Calculations on LuIrSn (space group P-62m) with r2SCAN yield an ε2^inter(3 eV) of 17 and an ε2^inter(5 eV) of 11.